compound; symmetry; case; method; result
Cs2CaMn2Te4; C2/m; under biaxial strain of +2.4% in the (010) plane; GGA-PBEsol; "highest spin magnetic moment among all atomic sites 3.956 Bohr magnetons; energy relative to the unstrained structure 5.095 meV per atom; mean in-plane stress σ_∥ (positive = tensile) 0.983 GPa"
CaNpO2(SeO3)2; P-1; -; r2SCAN meta-GGA; "density-of-states mass of conduction electrons 17 m_e; N_C (300 K) 1.7e+21 per cm³; energy separation to the next conduction band of the same spin 0.07 eV; hole DOS effective mass 32 m_e; hole effective density of states (Nv) at 300 K 4.5e+21 per cm³; energy offset ΔE to the next same-spin valence band 0.41 eV"